DFT results

CaLaBi (space group I4/mmm, no. 139) / r2SCAN+rVV10 / energy above the ground-state hull 27 meV per atom / atomization energy per atom 3.90 eV per atom / N(E_F) 0.63 per eV per atom / Sommerfeld parameter γ from the bare DOS at E_F 4.50 mJ/(mol K²) / density 6.56 g/cm3 / energy of formation including the spin-orbit interaction -0.884 eV per atom
Ni2SnSb (space group Amm2, no. 38) / PBEsol+DMFT / electronic specific-heat coefficient γ 4.944 mJ/(mol K²)
Ir12Co2Ni (space group I4/m, no. 87) / PBEsol+DMFT / electronic specific-heat coefficient γ 66.33 mJ/(mol K²)
Y2Pd3Zn (space group P63/mmc) / DFT (r2SCAN) / energy above the ground-state hull 54 meV per atom / atomization energy per atom 4.47 eV per atom / N(E_F) 0.55 per eV per atom / Sommerfeld parameter γ from the bare DOS at E_F 7.74 mJ/(mol K²) / density 8.39 g/cm3
Sc3CoAl (space group C2/m, no. 12) / DFT (r2SCAN) / energy above the ground-state hull 87 meV per atom / atomization energy per atom 4.35 eV per atom / N(E_F) 0.74 per eV per atom / Sommerfeld parameter γ from the bare DOS at E_F 8.65 mJ/(mol K²) / density 3.84 g/cm3
AuCr4Se8 (space group F-43m, no. 216) / DFT (r2SCAN) / energy above the ground-state hull 46 meV per atom / atomization energy per atom 3.51 eV per atom / N(E_F) 0.46 per eV per atom / Sommerfeld parameter γ from the bare DOS at E_F 14.0 mJ/(mol K²) / density 6.07 g/cm3 / energy of formation including the spin-orbit interaction -0.622 eV per atom
LaYMo2N6 (space group C2/c, no. 15) / PET-MAD, harmonic, on a structure that the potential relaxed and DFT didn't / edge ratio ν_high/ν_low of the lowest-lying vibrational band gap predicted by an ML potential (1 for a gapless spectrum) 1.11 / vibrational zero-point energy calculated with a machine learning force field 67.9 meV per atom / vibrational entropy at 298 K from a machine-learning potential 212 J/(mol K)
Ti2GaSi3 (space group Amm2, no. 38) / a learned potential, harmonic, on a structure that the potential relaxed and DFT didn't / edge ratio ν_high/ν_low of the lowest-lying vibrational band gap predicted by an ML potential (1 for a gapless spectrum) 1 / vibrational zero-point energy calculated with a machine learning force field 48.1 meV per atom / vibrational entropy at 298 K from a machine-learning potential 137.4 J/(mol K)
RbC2O2 (space group C2/m, no. 12) / DFT (r2SCAN) / vibrational entropy at 50 K 19.0 J/(mol K) / vibrational entropy at 100 K 47.0 J/(mol K) / vibrational entropy at 200 K 87.5 J/(mol K) / vibrational entropy at 298 K 116.5 J/(mol K) / vibrational entropy at 600 K 180.0 J/(mol K) / vibrational entropy at 1000 K 235.5 J/(mol K)
ZrCuSi (space group I4/mmm, no. 139) / DFT (r2SCAN) / energy above the ground-state hull 5 meV per atom / atomization energy per atom 5.45 eV per atom / N(E_F) 0.31 per eV per atom / Sommerfeld parameter γ from the bare DOS at E_F 2.22 mJ/(mol K²) / density 6.49 g/cm3
Li2PdO3 (space group C2/m) / harmonic phonons in HSE06 (as a correction to r2SCAN's) / vibrational entropy at 298 K (HSE06) 94.2 J/(mol K) / heat capacity at 298 K in the harmonic approximation (HSE06) 111.6 J/(mol K) / ω_upper/ω_lower of the lowest phonon gap (HSE06, 1 if none) 1 / highest Γ-point phonon frequency without LO-TO splitting (HSE06) 613 cm^-1 / largest imaginary phonon frequency (HSE06, given as negative, 0 if none) 0 cm^-1 / HSE06 frequency of the softest zone-centre optic mode (negative when imaginary) 161 cm^-1
Ca2Ti7O16 (space group R-3) / DFT (r2SCAN) / C_V,m at 50 K 38 J/(mol K) / C_V,m at 100 K 152 J/(mol K) / C_V,m at 200 K 352 J/(mol K) / C_V,m at 298 K 462 J/(mol K) / C_V,m at 600 K 572 J/(mol K) / C_V,m at 1000 K 605 J/(mol K)
Hf2FeSi (space group Cmcm, no. 63) / PBEsol+DMFT / electronic specific-heat coefficient γ 7.592 mJ/(mol K²)
MgRuO4 (space group P2_1/c, no. 14) / DFT (r2SCAN) / C_V,m at 50 K 9.6 J/(mol K) / C_V,m at 100 K 36.0 J/(mol K) / C_V,m at 200 K 84.0 J/(mol K) / C_V,m at 298 K 110.4 J/(mol K) / C_V,m at 600 K 137.4 J/(mol K) / C_V,m at 1000 K 145.2 J/(mol K)
Hf5Sn4 (space group P6_3/mcm, no. 193) / DFT (r2SCAN) / vibrational entropy at 50 K 47.7 J/(mol K) / vibrational entropy at 100 K 141.3 J/(mol K) / vibrational entropy at 200 K 275.4 J/(mol K) / vibrational entropy at 298 K 360.0 J/(mol K) / vibrational entropy at 600 K 514.8 J/(mol K) / vibrational entropy at 1000 K 629.1 J/(mol K)
Ni4Al, slab cut parallel to the (001) plane, ≈7 Å thick, Al → Mo substitution at the outermost Al sites / PBEsol+DMFT / electronic specific-heat coefficient γ 15.325 mJ/(mol K²)